Compound, Space group, experiment, Functional, Result
Ti3NiZn2, P4/mmm, -, r²SCAN+rVV10, shear modulus 55 GPa; Young's modulus 146 GPa
gallium tantalate, "C2/m, no. 12", -, r2SCAN, shear modulus 59.0 GPa; Young's modulus 160 GPa; Poisson ratio 0.36; density 6.98 g/cm³; hydrostatic bulk modulus 188 GPa; universal anisotropy index 0.40
Cr3Si-type trimolybdenum silicide, -, Young's modulus = 304.11 GPa, r2SCAN, shear modulus 141 GPa; Young's modulus 360 GPa
intermetallic CaAuZn₂Sn, "I4mm, no. 107", -, r2SCAN, shear modulus 15.5 GPa; Young's modulus 43.1 GPa; Poisson ratio 0.39; density 7.53 g/cm³; hydrostatic bulk modulus 65.9 GPa; universal anisotropy index 0.37
MgZn2O3, P-3m1, -, r2SCAN, shear modulus 86.2 GPa; Young's modulus 224 GPa; Poisson ratio 0.30; density 5.87 g/cm³; hydrostatic bulk modulus 184 GPa; universal anisotropy index 0.58
intermetallic BaAuInSn₂, "I4mm, no. 107", -, r2SCAN, shear modulus 21.2 GPa; Young's modulus 56.4 GPa; Poisson ratio 0.33; density 8.04 g/cm³; hydrostatic bulk modulus 54.9 GPa; universal anisotropy index 0.53
Ni₃Sb₂O₈, "Cm, no. 8", -, r²SCAN+U, shear modulus 41 GPa; Young's modulus 98 GPa
calcium cobalt arsenide (Ca₂Co₁₂As₇), "P-6, no. 174", -, r2SCAN, shear modulus 80.5 GPa; Young's modulus 204 GPa; Poisson ratio 0.27; density 7.79 g/cm³; hydrostatic bulk modulus 144 GPa; universal anisotropy index 0.03
As₄Te₃S₃, "P1, no. 1", -, r²SCAN+rVV10, shear modulus 12 GPa; Young's modulus 29 GPa
Al₂Sr₂C₂O, "R-3m, no. 166", -, r2SCAN, shear modulus 90 GPa; Young's modulus 214 GPa
barium iridium oxide (Ba₂IrO₆), "P6₃mc, no. 186", -, r2SCAN, shear modulus 32.2 GPa; Young's modulus 84.6 GPa; Poisson ratio 0.31; density 7.08 g/cm³; hydrostatic bulk modulus 75.3 GPa; universal anisotropy index 0.05
potassium sodium ruthenium oxide (KNaRu₂O₆), "P4/mmm, no. 123", -, r2SCAN, shear modulus 104 GPa; Young's modulus 265 GPa
Gd₄O₄Se₃, "Amm2, no. 38", -, r2SCAN, shear modulus 35 GPa; Young's modulus 94 GPa
SrMg3Ni, Pm-3m, -, r2SCAN, shear modulus 21.0 GPa; Young's modulus 53.7 GPa; Poisson ratio 0.28; density 2.95 g/cm³; hydrostatic bulk modulus 40.0 GPa; universal anisotropy index 2.2
InZr₃C₂ MAX phase, -, -, r2SCAN, shear modulus 104 GPa; Young's modulus 253 GPa
Hf5Si4, P41212, -, r2SCAN, shear modulus 95 GPa; Young's modulus 237 GPa